| formula | space group | functional | unit cell volume (7 atoms) [Å³] |
|---|---|---|---|
| Zn₃BN₃ | P4/mmm | MACE-MPA-0 (machine-learned potential) | 76.41 |